| compound | symmetry | case | theory | maximum PF/τ at 300 K [×10¹⁰ W/(m K² s)] | maximum PF/τ at 600 K [×10¹⁰ W/(m K² s)] | maximum PF/τ at 900 K [×10¹⁰ W/(m K² s)] |
|---|---|---|---|---|---|---|
| Zn3Te2Se | Cc, #9 | holes in the valence band | HSE06+SOC | 6.0 | 17 | 31 |
| CdZr4(PO4)6 | R-3 | holes | r2SCAN+SOC | 4.9 | 5.1 | 5.0 |